Calculated properties

Pb2(C2O4)Cl2 in C2/m by HSE -> cell volume (Z = 2) 346.2 Å³
Sn$_8$AuIn in C222 by LDA -> cell volume 512.1 Å³, number of formula units Z 2
ZnHgRb$_2$F$_6$ in Fm$\bar{3}$m by PBE0 -> cell volume 652.8 Å³, number of formula units Z 4
SnInBa in P3m1 by r²SCAN -> cell volume 106.8 Å³, number of formula units Z 1
CaHSBr in P6$_3$mc by PET-OMAD-S (machine-learned potential) -> cell volume (8 atoms) 196.3 Å³
PtPdK$_4$S$_4$ in Cm by HSE -> cell volume 501.9 Å³, number of formula units Z 2
Ru2CoNiAl4 in R-3m by revTPSS -> cell volume (hexagonal axes) 296.7 Å³, number of formula units Z 3
WSSe in P$\bar{3}$m1 by PBE+D3(BJ) -> cell volume 111.7 Å³, number of formula units Z 2, volume per atom 18.61 Å³
ZrAg$_2$PbTe$_4$ in Cmm2 by GGA-PBE -> cell volume (16 atoms) 592.1 Å³, volume per atom 37.01 Å³
Cd$_3$Mg$_2$Te$_5$ in C2 by GGA-PBEsol -> cell volume 677.4 Å³, number of formula units Z 2
MoW3 in P2/m by SevenNet-0 (machine-learned potential) -> cell volume (4 atoms) 64.64 Å³
CoRuMgSi in F$\bar{4}$3m by r²SCAN -> cell volume 195.8 Å³, number of atoms in the cell 16